Computed values

Task: estimate the GGA-PBEsol result for cubic cobalt digermanide (space group Fm-3m, No. 225).
Answer: net spin moment 0.00 μB/atom

Q: What does r²SCAN give for monoclinic Co2Ag2Ir3 (space group Cm, No. 8)?
A: The net spin moment is 0.81 μB/atom.

Q: What does r²SCAN give for cubic Rb2ZnPdF6 (space group Fm-3m, No. 225)?
A: The net spin moment is 0.00 μB/atom.

Q: What does HISS give for rhombohedral iron(III) bromide (space group R-3, No. 148) (remark: not the ground state)?
A: The net spin moment is 1.25 μB/atom.

Task: estimate the r2SCAN+rVV10 result for tetragonal RbCuO (space group I4/mmm, No. 139).
Answer: net spin moment 0.00 μB/atom

Task: estimate the r2SCAN+rVV10 result for monoclinic K5Bi2As2 (space group C2/m, No. 12).
Answer: net spin moment 0.00 μB/atom

Task: estimate the GGA-PBEsol result for cubic Zr4Fe7Ge6 (space group Im-3m, No. 229) (remark: doubtful).
Answer: net spin moment 0.28 μB/atom

Q: What does r²SCAN give for the tetragonal YCo2P2(100) surface (space group P4/nmm, No. 129) (3.9 Å thick) (remark: doubtful)?
A: The net spin moment is 0.27 μB/atom.

Task: estimate the LDA result for tetragonal MnPtCu2 (space group I4/mmm, No. 139).
Answer: net spin moment 1.00 μB/atom

Task: estimate the r2SCAN+rVV10 result for tetragonal Ca2CuO2I2 (space group I4/mmm, No. 139).
Answer: net spin moment 0.00 μB/atom

Q: What does BEEF-vdW give for wüstite (iron(II) oxide) (remark: in its own antiferromagnetic order)?
A: The net spin moment is 0.00 μB/atom.

Task: estimate the r²SCAN result for monoclinic BaZnPuO5 (space group C2/c, No. 15).
Answer: net spin moment 0.00 μB/atom